Simulation summary

[hybrid DFT (HSE06)] Pd₂OCl₂ (I4₁/amd): unit cell volume = 404.8 Å³, number of formula units Z = 4